First-principles data

Mo$_{2}$Zn$_{2}$C (space group P6$_{3}$/mmc) was studied in r²SCAN, where its density equals 7.692 g/cm³, its mean distance to the nearest neighbour equals 2.307 Å, its lattice constant a equals 2.993 Å, its lattice constant c equals 18.63 Å and its mean distance from the Zn site to its 10 nearest neighbours equals 2.888 Å.
Hf$_{5}$NbC$_{6}$ (space group C2/m) was studied in r²SCAN, where its density equals 11.95 g/cm³, its energy above competing phases equals -4 meV/atom, its cohesive energy equals 8.02 eV/atom and its states at Fermi level equals 0.16 per eV per atom.
SnZr$_{2}$S$_{2}$Se$_{4}$ (space group C2) was studied in r2SCAN+D3(BJ), where its density equals 4.974 g/cm³, its mean distance to the nearest neighbour equals 2.620 Å, its lattice constant a equals 6.498 Å, its lattice constant b equals 11.33 Å, its lattice constant c equals 6.176 Å and its β of the conventional cell equals 90.03 °.
HgIn$_{2}$O$_{4}$ (space group Fd$\bar{3}$m) was studied in r²SCAN, where its density equals 8.22 g/cm³, its energy above competing phases equals 23 meV/atom and its cohesive energy equals 3.79 eV/atom.
ordered NiSe$_{0.5}$S$_{0.5}$ (space group P2$_{1}$/m) was studied in r2SCAN+rVV10, where its density equals 6.15 g/cm³, its energy above competing phases equals 17 meV/atom, its cohesive energy equals 4.32 eV/atom and its states at Fermi level equals 0.50 per eV per atom.
Within r²SCAN, Sr$_{2}$IrO$_{4}$ (space group I4$_{1}$/acd) is found to have a density of 7.37 g/cm³.
Within PBEsol, IrB2 (space group Pmmn) is found to have a density of 12.59 g/cm³, an energy above competing phases of 48 meV/atom and a states at Fermi level of 0.27 per eV per atom.
Ge$_{20}$Si$_{22}$Te$_{58}$ glass (at.%) was studied in r2SCAN+rVV10 (remark: a learned potential made the glass), where its density equals 4.73 g/cm³.
Within r2SCAN+rVV10, (La$_{2}$O$_{3}$)$_{0.5}$(Nb$_{2}$O$_{5}$)$_{0.5}$ glass (remark: a learned potential made the glass) is found to have a density of 5.49 g/cm³.
Within r²SCAN, monoclinic SrNb$_{2}$O$_{6}$ is found to have a density of 5.14 g/cm³, an energy above competing phases of -32 meV/atom and a cohesive energy of 6.65 eV/atom. Measurements on it find a density of 5.11 g/cm³ (monoclinic, 298 K).
Within r2SCAN+rVV10, Ca$_{7}$YCu$_{6}$O$_{12}$Cl$_{4}$ (space group Amm2) is found to have a density of 4.46 g/cm³, an energy above competing phases of 22 meV/atom, a cohesive energy of 5.09 eV/atom and a states at Fermi level of 0.09 per eV per atom.
Within r2SCAN+rVV10, Cu$_{2}$Ge$_{2}$Se$_{3}$ (space group I2$_{1}$3) is found to have a density of 5.19 g/cm³, an energy above competing phases of 135 meV/atom and a cohesive energy of 3.62 eV/atom.